## C3Si7 (I-4m2)
GGA-PBEsol results
softest optical mode frequency at q = 0 (negative if unstable): -666.2 cm⁻¹